According to DFT (r2SCAN), orthorhombic SnTiPt2 (Cmcm, No. 63) has a R at λ = 450 nm of 53 %, a R at λ = 550 nm of 52 %, a R at λ = 633 nm of 54 % and a R at λ = 650 nm of 54 %. At the DFT (r2SCAN) level, orthorhombic In4PtIrLa2 (Amm2, No. 38) shows a Pt 5d orbital occupancy per atom of 8.9, a Pt 5d-band center vs. E_F (occupied states) of -3.51 eV, an In 5s orbital occupancy per atom of 1.1, an In 5s-band center vs. E_F (occupied states) of -6.02 eV, an In 5p orbital occupancy per atom of 2.0 and an In 5p-band center vs. E_F (occupied states) of -2.93 eV.